First-principles data

orthorhombic LiB13C2 in Imma by r²SCAN -> lattice vibrational entropy at 50 K 2 J/(mol K), lattice vibrational entropy at 100 K 11 J/(mol K), lattice vibrational entropy at 200 K 48 J/(mol K), lattice vibrational entropy at 298 K 104 J/(mol K), lattice vibrational entropy at 600 K 278 J/(mol K), lattice vibrational entropy at 1000 K 451 J/(mol K)